With r2SCAN+rVV10, we obtain for Ce2MnN3 in Immm, No. 71 a magnetic moment of 0.00 μB/formula unit. Calculations on Mn5Sn2Si in Cmmm with HSE06 (remark: another spin order may be lower) yield a magnetic moment of 13.07 μB/formula unit.